| Compound | Space group | Functional | Result |
|---|---|---|---|
| La2YIn3Te6 | C2/m | r2SCAN+rVV10 | single-crystal elastic constant C44 27.8 GPa; single-crystal elastic constant C55 27.8 GPa; single-crystal elastic constant C66 20.0 GPa; single-crystal elastic constant C15 -12.3 GPa; single-crystal elastic constant C25 12.4 GPa; single-crystal elastic constant C35 0.1 GPa |
| Ti5Nb2Au | I4/mmm | r2SCAN meta-GGA | single-crystal elastic constant C11 188 GPa; single-crystal elastic constant C12 91.2 GPa; single-crystal elastic constant C13 119 GPa; single-crystal elastic constant C33 179 GPa; single-crystal elastic constant C44 39.4 GPa; single-crystal elastic constant C66 37.3 GPa |